Calculated properties

PBEsol, with HSE06's band energies gives rock-salt BaO [Fm-3m] an acoustic-phonon resistivity share ρac/ρ for electrons (nearest 5%) of 5 %, a momentum relaxation time τm of electrons of 12 fs, a best-axis electron mobility from a full-matrix-element calculation of 42 cm2/V·s, a magnitude of the Seebeck coefficient at an electron concentration of 10¹⁸ cm⁻³ in that model of 460 μV K⁻¹, an electron density-of-states effective mass (HSE06) of 1.17 m0 and a μ(m*_DOS/m0)^(3/2) for electrons of 53 cm2/V·s.
PBEsol, with HSE06's band energies gives LiMg2InTe4 [I-42m] an acoustic-phonon resistivity share ρac/ρ for electrons (nearest 5%) of 5 %, a momentum relaxation time τm of electrons of 26 fs, a best-axis electron mobility from a full-matrix-element calculation of 120 cm2/V·s, a magnitude of the Seebeck coefficient at an electron concentration of 10¹⁸ cm⁻³ in that model of 360 μV K⁻¹, an electron density-of-states effective mass (HSE06) of 0.44 m0 and a μe ⊥ c (tetragonal, trigonal or hexagonal) of 120 cm2/V·s.
PBEsol, with HSE06's band energies predicts that RbAgO2 [Cmcm] has an acoustic-phonon resistivity share ρac/ρ for electrons (nearest 5%) of 0.00 %, a momentum relaxation time τm of electrons of 4 fs, a best-axis electron mobility from a full-matrix-element calculation of 9 cm2/V·s, a magnitude of the Seebeck coefficient at an electron concentration of 10¹⁸ cm⁻³ in that model of 600 μV K⁻¹, an electron density-of-states effective mass (HSE06) of 2.96 m0 and a μ(m*_DOS/m0)^(3/2) for electrons of 24 cm2/V·s.
PBEsol, with HSE06's band energies gives ordered CdTe0.25Se0.75 [Pmm2] an acoustic-phonon resistivity share ρac/ρ for electrons (nearest 5%) of 0.00 %, a momentum relaxation time τm of electrons of 74 fs, a best-axis electron mobility from a full-matrix-element calculation of 1200 cm2/V·s, a magnitude of the Seebeck coefficient at an electron concentration of 10¹⁸ cm⁻³ in that model of 200 μV K⁻¹, an electron density-of-states effective mass (HSE06) of 0.11 m0 and a μ(m*_DOS/m0)^(3/2) for electrons of 40 cm2/V·s.